DFT results

Formula, Space group, Case, Theory, Median mean free path of heat-carrying phonons [nm], v_median of heat-carrying phonons [km s⁻¹], Median lifetime of heat-carrying phonons [ps]
MgGa2GeN4, I-42m, at 300 K, DFT-r2SCAN, 320, 4.5, 67